First-principles data

formula  symmetry  theory  result
CrVSi4  P2, #3  r²SCAN  unit-cell volume 217.6 Å³; number of atoms in the cell 18; volume per atom 12.09 Å³
C32H28Br2CuN4  P-1, #2  r2SCAN+rVV10  unit-cell volume 659.3 Å³; number of atoms in the cell 67; volume per atom 9.840 Å³
RhScB2  Pnma, #62  r²SCAN  unit-cell volume (16 atoms) 180.5 Å³
CoPdO2 delafossite  -  WC  unit-cell volume (hexagonal axes, Z = 3) 121.8 Å³
SiO2  P212121, #19  GGA-PBEsol  unit-cell volume 358.1 Å³; number of formula units Z 8; volume per atom 14.92 Å³
GeSi3C6  Cm, #8  rMS-RPBEl  unit-cell volume 197.2 Å³; number of formula units Z 2; volume per atom 9.860 Å³
BeB2O4  I-42d, #122  r²SCAN  unit-cell volume (Z = 4) 183.4 Å³
Al3PtCoPdHf3  P-6, #174  BEEF-vdW  unit-cell volume 152.8 Å³; number of formula units Z 1; volume per atom 16.97 Å³